Ag2Cl8SrTl (P2/m)
functional: r²SCAN+rVV10
calculated minimum direct energy gap: 0.25 eV
bandgap calculated with spin–orbit coupling (SOC): 0.23 eV

ZnC6H2O4N2·2H2O (P-1)
functional: r²SCAN+rVV10
calculated minimum direct energy gap: 2.46 eV

AgAlSSe (Cc)
functional: GW (G₀W₀@r²SCAN)
calculated minimum direct energy gap: 2.97 eV
VBM quasiparticle weight Z: 0.78
quasi-particle pole strength at the conduction band bottom: 0.81
bandgap calculated with spin–orbit coupling (SOC): 2.96 eV
calculated minimum vertical band gap in the presence of SOC: 2.96 eV

Al2Ca3N4 (C2/m)
functional: DFT-HSE06
calculated minimum direct energy gap: 2.47 eV
bandgap calculated with spin–orbit coupling (SOC): 2.47 eV